Simulation summary

Formula & Symmetry & Method & Cell volume [Å³] & Number of formula units Z & Volume per atom [Å³] \\
\hline
KCdGeAs2 & P-1 & r2SCAN+rVV10 & 518.6 & 4 & 25.93 \\